First-principles data

## Cd3ZnSe4 (Amm2), shear strain of +1.2% between the [010] and [100] directions
Stillinger-Weber (force field) results
softest optical mode frequency at q = 0 (negative if unstable): 73.39 cm-1

## NbTaAl (P63/mmc)
PBEsol results
softest optical mode frequency at q = 0 (negative if unstable): 64.30 cm-1

## thortveitite (scandium disilicate) (C2/m), (100) plane strained biaxially by -1.5%
r2SCAN+D3(BJ)-ATM results
softest optical mode frequency at q = 0 (negative if unstable): 136.5 cm-1
mean high-frequency relative permittivity: 3.347
long-wavelength index of refraction (isotropic average): 1.829
experiment: unstrained Sc2Si2O7 (C2/m): refractive index 1.785 (at 589 nm, middle principal value)

## Pt2Se3Te (P3m1), at 1 GPa
r2SCAN+D3(BJ) results
softest optical mode frequency at q = 0 (negative if unstable): 39.01 cm-1

## yttrium orthoaluminate (YAlO3) (P3m1)
MACE-MPA-0 (machine-learned potential) results
softest optical mode frequency at q = 0 (negative if unstable): 125.9 cm-1

## Pb3Sn3SeS5 (Cm)
r2SCAN results
softest optical mode frequency at q = 0 (negative if unstable): 40.44 cm-1

## Rb2Ag2SeTe (P-6m2)
LDA results
softest optical mode frequency at q = 0 (negative if unstable): 41.55 cm-1

## RbTlCuAuI4 (C2)
PET-OMat-S (machine-learned potential) results
softest optical mode frequency at q = 0 (negative if unstable): 16.88 cm-1

## Ga2Sc3N5 (C2/m)
HSE06 results
softest optical mode frequency at q = 0 (negative if unstable): 57.41 cm-1

## InAl2N3 (Imm2)
r2SCAN results
softest optical mode frequency at q = 0 (negative if unstable): 169.2 cm-1
directionally averaged lattice thermal conductivity κ_L at room temperature: 84.67 W m-1 K-1
mean κ_lat of the monoisotopic crystal at room temperature: 85.09 W m-1 K-1

## Cu2YGaS4 (I-4), on the lattice of Cu2InGaS4
MACE-MPA-0 (machine-learned potential) results
softest optical mode frequency at q = 0 (negative if unstable): 47.94 cm-1

## YMoN3 (Ama2)
r2SCAN results
softest optical mode frequency at q = 0 (negative if unstable): 78.91 cm-1
mean high-frequency relative permittivity: 7.572
long-wavelength index of refraction (isotropic average): 2.752

## Ge2AlTaO6 (R-3m)
HSE06 results
softest optical mode frequency at q = 0 (negative if unstable): -88.18 cm-1

## Cu6S2Se (I4/mmm)
r2SCAN results
softest optical mode frequency at q = 0 (negative if unstable): -27.48 cm-1

## delta-AuSn (P63/mmc)
PET-OMat-S (machine-learned potential) results
softest optical mode frequency at q = 0 (negative if unstable): 43.19 cm-1

## LiYCl4 (C2/m), -1% uniaxial strain along [010]
r2SCAN+D3(BJ) results
softest optical mode frequency at q = 0 (negative if unstable): 71.35 cm-1

## tetragonal SiS2 (I-42d), +1.6% biaxial strain in the (001) plane
PET-OMat-S (machine-learned potential) results
softest optical mode frequency at q = 0 (negative if unstable): 136.7 cm-1
directionally averaged lattice thermal conductivity κ_L at room temperature: 12.61 W m-1 K-1
lattice contribution to the thermal conductivity normal to the c axis at room temperature: 12.38 W m-1 K-1
lattice thermal conductivity parallel to c (300 K): 13.07 W m-1 K-1
mean κ_lat of the monoisotopic crystal at room temperature: 12.79 W m-1 K-1

## AlScGe2O7 (C2)
PBEsol results
softest optical mode frequency at q = 0 (negative if unstable): 28.60 cm-1
mean high-frequency relative permittivity: 3.773
long-wavelength index of refraction (isotropic average): 1.942

## W3Mn (Cmmm)
HISS results
remark: doubtful
softest optical mode frequency at q = 0 (negative if unstable): 81.70 cm-1

## CsAsF6 (R-3m)
PET-OMAD-S+D3(BJ) (machine-learned potential) results
softest optical mode frequency at q = 0 (negative if unstable): 13.83 cm-1

## CdTa2Mo (P4/mmm)
PET-MAD-S 1.6 (machine-learned potential) results
softest optical mode frequency at q = 0 (negative if unstable): 101.1 cm-1

## Ir3In2Al (P4/mmm), +3.6% biaxial strain in the (001) plane, other dimensions held
PBEsol results
softest optical mode frequency at q = 0 (negative if unstable): 47.51 cm-1

## Sr2ScO3Cl (P4/nmm), ε_[110] = +1.5%, uniaxial
PBEsol results
softest optical mode frequency at q = 0 (negative if unstable): 27.36 cm-1
mean high-frequency relative permittivity: 3.907
long-wavelength index of refraction (isotropic average): 1.977

## Mg3Mn3Se4Te2 (P3m1)
CHGNet 0.3.0+D3(BJ) (machine-learned potential) results
remark: not the ground state
softest optical mode frequency at q = 0 (negative if unstable): 17.22 cm-1

## Ca2LuS3 (P-3m1)
PET-OMat-S (machine-learned potential) results
softest optical mode frequency at q = 0 (negative if unstable): 99.31 cm-1

## CaLaAg2As2 (P-3m1)
PET-OMat-S (machine-learned potential) results
softest optical mode frequency at q = 0 (negative if unstable): 39.64 cm-1

## GaB2As3 (P3m1)
MACE-MPA-0 (machine-learned potential) results
softest optical mode frequency at q = 0 (negative if unstable): 68.74 cm-1

## VWTa2C4 (R-3m)
MACE-MPA-0 (machine-learned potential) results
softest optical mode frequency at q = 0 (negative if unstable): -35.93 cm-1

## MAX-phase V2GaC
PET-OMat-S (machine-learned potential) results
softest optical mode frequency at q = 0 (negative if unstable): 101.0 cm-1

## YPt3P (P4mm), -1% biaxial strain in the (001) plane
r2SCAN results
softest optical mode frequency at q = 0 (negative if unstable): 75.80 cm-1

## scandium disilicide (ScSi2) (Cmcm)
HSE06 results
softest optical mode frequency at q = 0 (negative if unstable): 162.8 cm-1

## LiFeBr4 (I-4), on the lattice of LiFeCl4
r2SCAN results
softest optical mode frequency at q = 0 (negative if unstable): 58.19 cm-1